Calculated properties

AcCuO₃ [Pm3̄m, No. 221] / DFT (r2SCAN) / volume of the unit cell (5 atoms): 59.95 Å³ / volume per atom: 11.99 Å³
trigonal In$_5$GaN$_4$As$_2$ [P31m, no. 157] / SevenNet-0 (machine-learned potential) / volume of the unit cell (12 atoms): 228.2 Å³